First-principles data

AtBr3Ca2 (R-3m, rhombohedral) / r²SCAN+rVV10 / conduction-band effective mass: 0.66 m_0
WS2 (P-6m2), +1.5% biaxial strain in the (0001) plane / r²SCAN+D3(BJ) / conduction-band effective mass: 0.42 m_0